Simulation summary

| Compound | Symmetry | Theory | Result |
|---|---|---|---|
| Tl5Tm2Bi3Te10 | Cmcm | r²SCAN+rVV10 | unit cell volume (Z = 4) 2749 Å³ |
| BaPd2Ga | P63/mmc | r²SCAN+rVV10 | unit cell volume 185.6 Å³; number of formula units Z 2 |
| ZrHg | P4/mmm | r²SCAN | unit cell volume 42.70 Å³; number of formula units Z 1 |
| Ba4O3(O2) | R-3m | r²SCAN | unit cell volume (hexagonal axes, 27 atoms) 566.5 Å³; volume per atom 20.98 Å³ |
| SrCoCuGa2 | P4/mmm | PBEsol | unit cell volume (5 atoms) 95.19 Å³ |
| Rb3CrCl7 | P4/mbm | r²SCAN+U+rVV10 | unit cell volume 618.4 Å³; number of atoms in the cell 22; volume per atom 28.11 Å³ |
| Li2AgGe | F-43m | PBEsol | unit cell volume (Z = 4) 236.2 Å³; volume per atom 14.76 Å³ |
| Pt2Ti4N3 | P-3m1 | r²SCAN | unit cell volume (Z = 1) 103.9 Å³ |